Computed values

We ran r2SCAN+rVV10 on C4H4CuIN2S (#2) and found that its modulus of rigidity is 8.1 GPa, its Young's modulus E is 21.1 GPa, its Poisson ratio (ν) is 0.30, its density ρ is 2.94 g/cm³, its bulk modulus −V(∂P/∂V) is 15.5 GPa and its universal elastic anisotropy (A_U) is 2.9.